Calculated properties

Task: estimate the r2SCAN result for the (10-1) face of Sc5ZrN6 in #12.
Answer: vacuum work function 2.40 eV

Q: What does OFR2 give for the (110) face of NiCu4 in #87 (film thickness 4.0 Å)?
A: The vacuum work function is 4.47 eV.

Task: estimate the r2SCAN result for the (001) face of CeRu2P2 in #139 (half a layer of Ce termination above P).
Answer: vacuum work function 1.74 eV

Task: estimate the r2SCAN result for the (11-20) surface of ScRuSi in P-62m (ending in 2 Ru over 3 Si).
Answer: vacuum work function 4.53 eV